DFT results

With HSE06, we obtain for Hg3Re2O8S2 (Cmce) a formation energy of -1.13 eV per atom. Calculations on Heusler TiPd₂Sn with r2SCAN+rVV10 (remark: doubtful: it includes the strain energy of another functional's geometry) yield a formation energy of -0.64 eV per atom. With revPBE, we obtain for tetragonal niobium aluminum carbide NbAlC (P4/nmm, tetragonal) a formation energy of -0.27 eV per atom. Calculations on rock-salt YSe (Fm3̄m, cubic) with SCAN yield a formation energy of -1.99 eV per atom. Calculations on V3Tc2F15 (P-1) with r2SCAN+U yield a formation energy of -2.79 eV per atom. With r2SCAN+rVV10, we obtain for Zr3Pd4Bi4 (Amm2) a formation energy of -0.59 eV per atom. Calculations on tetragonal potassium lithium copper selenide K₃Li₂CuSe₃ (P4̄m2, tetragonal) with r²SCAN yield a formation energy of -1.19 eV per atom. With r2SCAN+rVV10, we obtain for Ba3PbCl8 (Pm-3m) a formation energy of -2.61 eV per atom. With r2SCAN+U, we obtain for Cs2NiO3 (Cmcm) a formation energy of -1.14 eV per atom. With r²SCAN, we obtain for orthorhombic intermetallic LiSrBi (Pnma, orthorhombic) a formation energy of -1.01 eV per atom. Measurements on SrI2 (Pbca) find a formation enthalpy of -558.1 kJ/mol (298 K). Calculations on orthorhombic strontium iodide SrI₂ (Pnma, orthorhombic) with r²SCAN yield a formation energy of -1.92 eV per atom. Calculations on CsLiZnCl4 (I-4) with r2SCANh yield a formation energy of -1.89 eV per atom. With r2SCAN+U+rVV10, we obtain for monoclinic Ga₂GeO₅ (Cc, monoclinic) a formation energy of -2.06 eV per atom. With r²SCAN, we obtain for EuLu3Al4 (I4/mmm) a formation energy of -0.37 eV per atom. When K2S2O6 (P321) is measured, the formation enthalpy is -413.6 kcal/mol (trigonal). Calculations on trigonal K₂S₂O₆ (P321, trigonal) with r²SCAN yield a formation energy of -1.78 eV per atom. In experiments on Y2O3 (Ia-3), the formation enthalpy is -1907 kJ/mol, or -3.953 eV/atom (298 K). Calculations on orthorhombic yttrium oxide Y₂O₃ (Pbcn, orthorhombic) with r²SCAN yield a formation energy of -3.81 eV per atom. Calculations on triclinic lithium vanadium oxide LiV₄O₈ (P1, triclinic) with HSE06 yield a formation energy of -2.51 eV per atom. With r²SCAN, we obtain for orthorhombic intermetallic GdAgAu (Imm2, orthorhombic) a formation energy of -0.55 eV per atom. Calculations on Dy2ZrS4 (Cmmm) with PBEsol yield a formation energy of -1.99 eV per atom. With PET-OMat-S+D3(BJ) (machine-learned potential), we obtain for YScIn2N4 (P4mm) a formation energy of -0.92 eV per atom. With PBE, we obtain for trigonal Ti₃O₂N₂H (P3̄m1, trigonal) a formation energy of -1.95 eV per atom. With r²SCAN, we obtain for tetragonal strontium germanide SrGe₂ (I4₁/amd, tetragonal) a formation energy of -0.53 eV per atom. With r²SCAN, we obtain for Heusler Ru2TiSn (Fm-3m) a formation energy of -0.65 eV per atom. With r2SCAN+U, we obtain for triclinic CrAs₂O₇ (P1, triclinic) a formation energy of -1.51 eV per atom.